{"formula": "Br2Zn", "sg": "I41/acd", "case": "neodymium atom occupying a zinc lattice site (NdZn)", "xc": "r²SCAN+rVV10 with HSE06 band edges", "remark": "4f levels left out", "donor level (0/+) above E_v [eV]": 3.52, "donor ionization energy (0/+) [eV]": 0.99}
{"formula": "B6F2O11Sr3", "sg": "P21", "case": "lithium atom occupying a strontium lattice site (LiSr), at (0.02, 0, 0.24), Wyckoff 2a", "xc": "r²SCAN with HSE06 band edges", "remark": "further charges may be stable", "acceptor ionization energy (−/0) [eV]": 1.80, "acceptor level (−/0) below E_c [eV]": 5.45}